Calculated properties

Crystal	Space group	Case	Method	Remark	ε(+/0) − E_v [eV]	E_c − ε(+/0) [eV]
BaSr3O4	Cmmm	Tb on Sr's site, site 2b at 0.5 0 0	HSE06	4f levels left out	4.16	0.01